1. Ca2La2O(BO3)2F2 in P-62m: r²SCAN net moment per formula unit 0.00 μB
2. Zr₂TiSnO₈ in P2: HSE net magnetic moment 0.00 μB per formula unit
3. BaAu₅ in P6/mmm: r²SCAN magnetic moment 0.00 μB per formula unit
4. La3AlTe6 in Cmc21: HSE total magnetic moment 0.00 μB per formula unit
5. RhAsS in P2₁3: r²SCAN+rVV10 total magnetic moment per formula unit 0.00 μB
6. Sc₂MnRh₃ in P3̄m1: r²SCAN net magnetic moment 4.57 μB/formula unit
7. Fe₄MnRuPt₄Ni₂ in P4mm: r²SCAN (remark: another spin order may be lower) net magnetic moment 21.09 μB/formula unit
8. rutile SnO₂ in P4₂/mnm: r²SCAN total magnetic moment 0.00 μB per formula unit
9. La₄O₄Se₃ in Amm2: r²SCAN net magnetic moment 0.00 μB per formula unit
10. Cu₂HgSiTe₂Se₂ in Fmm2: r²SCANh total magnetic moment 0.00 μB/formula unit
11. Na₃Bi₂(BO₃)₃ in P2₁/c: r²SCANh net magnetic moment 0.00 μB per formula unit
12. LiScIn₂F₆ in Fm3̄m: r²SCAN+rVV10 magnetic moment per formula unit 0.00 μB